First-principles data

Calculations on orthorhombic AuCu5Co4Hf6 [#38] (P = 8 GPa) with OFR2 yield a density of states within about 0.4 eV of the Fermi energy of 0.698 states/eV per atom.
With r2SCAN, we obtain for orthorhombic Cu2PtMg6 [#71] a N(E_F) including spin-orbit coupling of 0.37 per eV per atom and a cohesive energy including spin-orbit coupling of 2.84 eV per atom.
With r2SCAN+rVV10, we obtain for triclinic C12H10ClFN2O2 [#2] a m*_h (2° off [1−10]) of 5.5 mₑ.
With r2SCAN, we obtain for tetragonal europium(II) chloride fluoride [#129] an absolute value of eQV_zz/h at the chlorine nucleus of 3.22 MHz, a maximum chlorine nuclear quadrupole resonance (NQR) frequency of 1.61 MHz, an EFG V_zz (F) of 0.44 ×10²¹ V/m² and an EFG asymmetry parameter η at the F site of 0.00.
Calculations on orthorhombic Cd3MgO4 [#65] with r2SCAN+SOC (remark: The undoped crystal's own electrons and holes change the coefficient by 10 μV/K or more up to 10¹⁸ per cm³ at 600 K and up to 10¹⁹ at 900 K, and the second set's often at heavier doping and lower temperature too. Those values, of which some even have their sign reversed, hang on the gap, and on giving electrons and holes the same relaxation time. r2SCAN usually makes a gap too narrow. HSE06 gives these bands a gap of 1.33 eV) yield an intrinsic Seebeck coefficient along the c axis at 300 K of -610 μV K⁻¹, an intrinsic Seebeck coefficient along the c axis at 600 K of -235 μV K⁻¹ and an intrinsic Seebeck coefficient along the c axis at 900 K of -131 μV K⁻¹.
Calculations on KAuS [Cmcm] with r2SCAN+rVV10 yield a bulk elastic modulus of 22 GPa.
With PET-MAD-S 1.6 (machine-learned potential), we obtain for orthorhombic GaAuCuLaGe [#44] (periodic 3/3 multilayer) a heat of formation of -0.62 eV per atom.
Calculations on electrons in the conduction band of monoclinic Sr3B2S6 [#15] with r2SCAN+SOC yield a Seebeck coefficient α for a doping density of 1e+18/cm³ at 300 K of -635 μV K⁻¹, a Seebeck coefficient α for a doping density of 1e+19/cm³ at 300 K of -438 μV K⁻¹, a Seebeck coefficient α for a doping density of 1e+20/cm³ at 300 K of -247 μV K⁻¹ and a Seebeck coefficient α for a doping density of 1e+21/cm³ at 300 K of -81 μV K⁻¹.
With PBEsol, we obtain for a (001) slab of orthorhombic Al4FeY [#51] (d_slab = 20.0 Å) a density of states within about 0.2 eV of the Fermi energy of 0.541 states/eV per atom.
Calculations on triclinic Na4NpO4(OH)3·2H2O [#2] with r2SCAN yield a number of electrons in occupied 1s states per H atom of 0.3 and a centroid of the occupied H 1s PDOS (E_VBM = 0) of -5.73 eV.
Calculations on a (10-10) slab of CaAl2Si2-type Mg2BaAs2 (a half layer of Ba termination above MgAs, from the bulk band edges) with r2SCAN+rVV10 yield a surface electron affinity of 1.62 eV.
With r2SCAN, we obtain for orthorhombic NaYC2N4 [#60] an EFG V_zz (Na) of 0.43 ×10²¹ V/m², an EFG asymmetry parameter η at the Na site of 0.58, an absolute value of eQV_zz/h at the sodium nucleus of 1.08 MHz, a maximum sodium nuclear quadrupole resonance (NQR) frequency of 0.568 MHz, an EFG V_zz (Y) of 3.94 ×10²¹ V/m² and an EFG asymmetry parameter η at the Y site of 0.35.
With a thermal average over PBEsol's bands (fitted to HSE06's, with spin-orbit coupling), we obtain for WTe2 [P63/mmc] (carriers: holes) a hole conductivity effective mass (HSE06 bands) of 0.688 mₑ.
Calculations on trigonal Zn2Au4Mg2Ba3 [#164] with r2SCAN yield an EFG V_zz (Zn) of 8.42 ×10²¹ V/m², an EFG asymmetry parameter η at the Zn site of 0.00, an absolute value of eQV_zz/h at the zinc nucleus of 24.8 MHz and a maximum zinc nuclear quadrupole resonance (NQR) frequency of 7.45 MHz.
Calculations on monoclinic CsC6HO4Cl2·2H2O [#14] with r2SCAN+SOC yield a valence-band spin-splitting energy of 0.00 meV, a valence-band spin-splitting coefficient α of 0.00 eV Å, a conduction-band spin splitting of 0.00 meV and a spin-splitting coefficient α_CB of 0.00 eV Å.
With r2SCAN, we obtain for tetragonal Ga3Au5Sr2 [#115] an ε_1 at 633 nm of -12 and an absorptive part ε_2 of the complex permittivity for 633 nm light of 17.
With r2SCAN+rVV10, we obtain for monoclinic C12H8N2O4S [#15] a convex hull distance ΔE_hull of 470 meV per atom, a cohesive energy per atom of 5.05 eV per atom and a crystallographic density D_x of 1.67 g cm⁻³.
With r2SCAN, we obtain for ScHfVMo3C6 [P-6c2] a crystallographic density D_x of 8.31 g cm⁻³, a ΔE vs. competing phases of 26 meV per atom, a cohesive energy per atom of 6.94 eV per atom and a D(E_F) of 0.12 per eV per atom.
Calculations on tetragonal Ga2Co5Fe [#139] (uniaxial [100] strain of +1%) with r2SCAN yield a magnetic moment per atom of 1.34 Bohr magnetons per atom.
With r2SCAN, we obtain for rhombohedral TiK2Si3O9 [#146] a shear modulus G of 43.3 GPa, an elastic modulus of 101 GPa, a Poisson's ratio (μ) of 0.16, a crystallographic density D_x of 2.73 g cm⁻³, an incompressibility K of 48.9 GPa and an A_U of 0.19.
Calculations on hexagonal CsV3O12Te2 [#173] with r2SCAN yield a C11 of 93.8 GPa, a C12 of 41.4 GPa, a C13 of 25.8 GPa, a C33 of 59.0 GPa and a C44 of 28.0 GPa.
Calculations on orthorhombic PbCu2Te3 [#44] with SOGGA yield a density of states within about 0.2 eV of the Fermi energy of 0.526 states/eV per atom.
With r2SCAN+SOC, we obtain for cubic RhAlAc2O6 [#225] a valence-band spin-splitting energy of 0.00 meV, a valence-band spin-splitting coefficient α of 0.00 eV Å, a conduction-band spin splitting of 0.00 meV and a spin-splitting coefficient α_CB of 0.00 eV Å.
Calculations on monoclinic Pt3SrBa7 [#8] with r2SCAN+rVV10 yield an average Bader volume per Ba atom of 49.1 Å^3, an average Bader volume per Sr atom of 39.9 Å^3 and an average Bader volume per Pt atom of 44.8 Å^3.